Simulation summary

| crystal | symmetry | method | remark | result |
|---|---|---|---|---|
| InSBr | Pmmn | optB86b-vdW | - | net magnetic moment 0.00 μB/formula unit |
| Fe5In | P4/mmm | BLYP | another spin order may be lower | total magnetic moment 11.19 μB/formula unit |